With r2SCAN meta-GGA, we obtain for Rh3ScO6 [R3] a cell volume V (hexagonal axes, Z = 3) of 325.8 Å³.
With DFT (PBEsol), we obtain for ZnSn4O5 [R-3m] a unit cell volume (hexagonal axes, 30 atoms) of 434.1 Å³ and a volume per atom of 14.47 Å³.
Calculations on HfFe5 [F-43m] with DFT-LDA yield a unit cell volume of 287.4 Å³ and a number of atoms in the cell of 24.
Calculations on Al9Co2Y3 [Immm] with r2SCAN meta-GGA yield a volume of the conventional unit cell (Z = 2) of 498.4 Å³.